{"compound": "Aurivillius-phase Ta2Bi2BaO9", "space_group": "I4/mmm, #139", "method": "hybrid DFT (HSE06)", "theoretical band gap [eV]": 3.6}
{"compound": "CuCeRb2Cl8", "space_group": "P-1, #2", "method": "hybrid DFT (HSE06)", "theoretical band gap [eV]": 2.5}
{"compound": "Mg2TeSe", "space_group": "R3m", "method": "hybrid DFT (HSE06)", "theoretical band gap [eV]": 2.6}
{"compound": "Al22Mg7O40", "space_group": "Cm, #8", "method": "DFT (r2SCAN)", "theoretical band gap [eV]": 4.6}
{"compound": "CrGaBiO5", "space_group": "C2/c, #15", "method": "hybrid DFT (HSE06)", "theoretical band gap [eV]": 0.8}
{"compound": "CaMg7O8", "space_group": "P3m1", "method": "DFT (PBEsol)", "theoretical band gap [eV]": 3.3}
{"compound": "W3MoTe8", "space_group": "Pm, #6", "method": "HSE12s", "theoretical band gap [eV]": 0.0}
{"compound": "ZnNi4Sc3", "space_group": "R-3m, #166", "method": "DFT (r2SCAN)", "theoretical band gap [eV]": 0.0}